compound, symmetry, case, method, remark, result
C14H32N6, #2, -, r2SCAN+rVV10, -, elastic stiffness C44 10.4 GPa; elastic stiffness C55 11.0 GPa; elastic stiffness C66 7.6 GPa; elastic stiffness C14 0.7 GPa; elastic stiffness C15 1.9 GPa; elastic stiffness C16 3.3 GPa
CuMnOSe, P4/nmm, -, hybrid DFT (HSE06), -, theoretical band gap 1.48 eV
ordered Cd0.5Zn0.5S, #33, Pm_Cd center, r2SCAN with HSE06 band edges, 4f levels left out, trap level E_t − E_v (+1/0) 2.65 eV; donor ionization energy (+1/0) 0.03 eV
hexagonal SrPd5(0001)/cubic LaTe(100) junction, -, -, r2SCAN+rVV10, -, work of interfacial separation 2.81 J m-2; minimum distance across the interface d_min 2.55 Å; work function difference (SrPd5 minus LaTe) 2.27 eV
60Ga2O3–40GeO2 glass (mol%), -, -, r2SCAN+rVV10, a learned potential made the glass, ⟨Z*⟩ of Ga 2.99 e; ⟨Z*⟩ of Ge 3.41 e; ⟨Z*⟩ of O -1.91 e
BiCa4Si, #15, -, DFT (r2SCAN), -, mean Bader effective charge Q_B of Ca 1.15 e; mean Bader effective charge Q_B of Si -2.32 e; mean Bader effective charge Q_B of Bi -2.30 e
Cl4OV2, #11, -, r2SCAN+U+rVV10, -, ρ 3.07 g/cm³; ΔE vs. competing phases 79 meV/atom
Hf5InPt4, #12, -, DFT (PBEsol), -, enthalpy of formation -0.72 eV atom⁻¹
Ag2Te4Tl2U, #12, -, r2SCAN+rVV10, -, m_h* along b 0.62 m0; hole eff. mass (3° from a) 4.2 m0; hole effective mass m_h* at 3° from the (001) normal 9.0 m0
In2PtRh, #123, -, DFT (r2SCAN), -, bare Drude plasma energy 6.15 eV; smallest principal Drude plasma energy ħω_p 4.16 eV; energy of the lowest plasmon mode 12.10 eV; plasmonic figure of merit −ε′/ε″ at 633 nm 0.13; opaque-surface solar absorptance α_sol 38 %; T_vis of a 10 nm film 36 %
"crystalline RuTi/a-HfSiO4 interface, with 4.5 O/nm² at the interface", -, -, DFT (r2SCAN), a learned potential made the glass; this method failed its lab check, EWF 4.497 eV
BaP3Zn3, #223, -, DFT (r2SCAN), -, electronic DOS at the Fermi energy 0.15 per eV per atom
C2CdO6Rb2, #166, -, DFT (r2SCAN), -, electron density-of-states effective mass 0.68 m0; N_C (300 K) 1.4e+19 per cm³; spacing of the two lowest CBs 1.95 eV; m_h* 2.6 m0; density of states effective mass of holes 3.5 m0; effective density of states for holes at room temperature 1.7e+20 per cm³
ordered SrIn0.5Ga0.5, #11, -, DFT (r2SCAN), -, shear modulus 20.5 GPa; elastic modulus 50.1 GPa; Poisson's ratio 0.22; ρ 4.48 g/cm³; K 28.9 GPa; A_U 0.89
AlLa6Y, #123, "Va_La^{0} center (next to 8 La and 4 Y), 32-atom cell, μ_i = μ_i(pure element)", DFT (r2SCAN), -, E_form 1.65 eV
La3YCu2O8, P4mm, -, DFT (r2SCAN), -, band gap pressure coefficient 1.0 meV/GPa; theoretical band gap volume deformation potential -0.14 eV; theoretical volume deformation potential of the minimum direct band gap -0.12 eV; d(log moment)/d(log volume) 0.14; K 142 GPa